First-principles data

## AlB2-type thorium disilicide
r2SCAN+rVV10 results
density: 7.87 g/cm³
cohesive energy: 5.98 eV/atom
states at Fermi level: 0.43 per eV per atom
experiment: density = 7.828 g/cm³ (hexagonal, X-ray)

## tetragonal N$_6$Ti$_3$W$_2$ (I$\bar{4}$m2)
DFT-r2SCAN results
density: 9.07 g/cm³
cohesive energy: 6.48 eV/atom
states at Fermi level: 0.24 per eV per atom

## cubic GaHMg$_3$ (Pm$\bar{3}$m)
DFT-r2SCAN results
density: 2.98 g/cm³
energy above competing phases: 145 meV/atom
cohesive energy: 2.09 eV/atom
states at Fermi level: 0.25 per eV per atom

## BaNb2O6 (Pbcn)
r2SCAN+rVV10 results
density: 5.35 g/cm³
energy above competing phases: 41 meV/atom
cohesive energy: 6.78 eV/atom
experiment: BaNb2O6 (orthorhombic): density = 5.44 g/cm³ (298 K)

## tetragonal chromium orthoniobate (I4$_1$md)
DFT-r2SCAN results
density: 5.32 g/cm³
energy above competing phases: 9 meV/atom
cohesive energy: 6.25 eV/atom

## orthorhombic GeIrTa (Pnma)
DFT-r2SCAN results
density: 15.98 g/cm³
energy above competing phases: -21 meV/atom
cohesive energy: 6.82 eV/atom
states at Fermi level: 0.18 per eV per atom

## monoclinic GeTe$_6$Ti (C2/m)
r2SCAN+rVV10 results
density: 6.08 g/cm³
energy above competing phases: 63 meV/atom
cohesive energy: 3.28 eV/atom
states at Fermi level: 0.28 per eV per atom
experiment: GeTe6Ti (monoclinic): density = 6.39 g/cm³ (single crystal, 113 K, X-ray density)

## hexagonal Ga$_2$Sc (P6/mmm)
DFT-r2SCAN results
density: 5.84 g/cm³
energy above competing phases: 12 meV/atom
cohesive energy: 3.85 eV/atom
states at Fermi level: 0.37 per eV per atom

## orthorhombic Co$_2$O$_{10}$Sr$_7$ (Imm2)
r2SCAN+U results
density: 5.09 g/cm³

## cubic beryllium telluride (F$\bar{4}$3m)
DFT-PBEsol results
density: 5.133 g/cm³
mean distance to the nearest neighbour: 2.430 Å
lattice constant a: 5.612 Å
mean distance from the Be site to its 4 nearest neighbours: 2.430 Å
experiment: density = 5.09 g/cm³ (zincblende, calculated density), a = 5.61 Å (sphalerite)

## monoclinic dilithium tetrachlorocuprate(II) (C2/m)
DFT-r2SCAN results
density: 2.71 g/cm³
energy above competing phases: 10 meV/atom
cohesive energy: 3.24 eV/atom

## hexagonal Cu$_5$Gd
DFT-r2SCAN results
density: 8.95 g/cm³
energy above competing phases: -20 meV/atom
cohesive energy: 4.08 eV/atom
states at Fermi level: 0.57 per eV per atom

## ScCo5 (P6/mmm)
DFT-r2SCAN results
density: 7.26 g/cm³
energy above competing phases: 47 meV/atom
cohesive energy: 4.70 eV/atom

## orthorhombic Ga$_3$P$_2$Sb (Imm2)
DFT-PBEsol results
density: 4.813 g/cm³
mean distance to the nearest neighbour: 2.397 Å
lattice constant a: 4.000 Å
lattice constant b: 11.99 Å
lattice constant c: 5.653 Å
mean distance from the Ga site to its 4 nearest neighbours: 2.453 Å

## tetragonal Cu$_3$FeSe$_4$Tl$_2$ (P4$_2$/mcm)
r2SCAN+rVV10 results
density: 7.60 g/cm³
energy above competing phases: -29 meV/atom
cohesive energy: 3.65 eV/atom
experiment: Cu3FeSe4Tl2 (bukovite, I4/mmm): density = 7.4 g/cm³ (calculated from X-ray cell)

## orthorhombic gold monochloride (Cmme)
vdW-DF-cx results
density: 7.71 g/cm³
experiment: AuCl (I41/amd): density = 7.57 g/cm³

## tetragonal AgRuTiW (P4mm)
DFT-r2SCAN results
density: 11.50 g/cm³
mean distance to the nearest neighbour: 2.673 Å
lattice constant a: 3.097 Å
lattice constant c: 6.634 Å
mean distance from the Ag site to its 14 nearest neighbours: 2.974 Å

## Zr8Au4C3 (R-3m)
DFT-r2SCAN results
density: 9.41 g/cm³
cohesive energy: 6.10 eV/atom
states at Fermi level: 0.67 per eV per atom

## tetragonal AlMnPt$_2$ (I4/mmm)
DFT-r2SCAN results
density: 13.51 g/cm³
cohesive energy: 5.45 eV/atom
states at Fermi level: 0.257 per eV per atom

## triclinic Cs$_3$NiO$_6$ (P$\bar{1}$)
r2SCAN+U results
density: 4.05 g/cm³
energy above competing phases: 15 meV/atom

## tetragonal MnO$_8$V$_2$Zr (I$\bar{4}$)
r2SCAN+U results
density: 4.88 g/cm³
energy above competing phases: 23 meV/atom

## rhombohedral BaO$_5$Yb$_4$ (R$\bar{3}$m)
DFT-r2SCAN results
density: 10.16 g/cm³
energy above competing phases: 0 meV/atom
cohesive energy: 5.53 eV/atom
states at Fermi level: 0.92 per eV per atom

## tetragonal Hg$_2$Rb (I4$_1$/amd)
DFT-r2SCAN results
density: 7.23 g/cm³
energy above competing phases: 31 meV/atom
cohesive energy: 0.82 eV/atom
states at Fermi level: 0.51 per eV per atom
experiment: Hg2Rb (KHg2 type, Imma): density = 8.06 g/cm³

## RaHCl (P4/nmm)
DFT (LDA) results
density: 6.22 g/cm³